Calculated properties

HSE06 run on rhombohedral zinc manganese tin oxide (ZnMn2SnO6) (space group No. 146) finished: maximum absolute local magnetic moment on Mn (atomic-sphere integration) = 4.09 Bohr magnetons
HSE06 run on triclinic V4Si4O13 (space group No. 2) finished: maximum absolute local magnetic moment on V (atomic-sphere integration) = 2.24 Bohr magnetons
HSE06 run on monoclinic AgCoIO6 (space group No. 5) finished: maximum absolute local magnetic moment on Ag (atomic-sphere integration) = 0.55 Bohr magnetons
HSE06 run on Li4Mn3FeO8 (space group R-3m) finished: maximum absolute local magnetic moment on Fe (atomic-sphere integration) = 4.00 Bohr magnetons, maximum absolute local magnetic moment on Mn (atomic-sphere integration) = 3.36 Bohr magnetons, maximum absolute local magnetic moment on O (atomic-sphere integration) = 0.24 Bohr magnetons
HSE06 run on Tl2Cu3Br8 (space group C2/m) finished: maximum absolute local magnetic moment on Cu (atomic-sphere integration) = 0.57 Bohr magnetons, maximum absolute local magnetic moment on Br (atomic-sphere integration) = 0.11 Bohr magnetons
HSE06 run on Ni3Pb2Se2 shandite finished: maximum absolute local magnetic moment on Ni (atomic-sphere integration) = 0.53 Bohr magnetons
HSE06 run on monoclinic rubidium lead molybdenum fluoride (RbPb2MoF8) (space group No. 10) finished: maximum absolute local magnetic moment on Mo (atomic-sphere integration) = 1.76 Bohr magnetons
HSE06 run on monoclinic lithium technetium hydride (Li4TcH6) (space group No. 15) finished: maximum absolute local magnetic moment on Tc (atomic-sphere integration) = 0.43 Bohr magnetons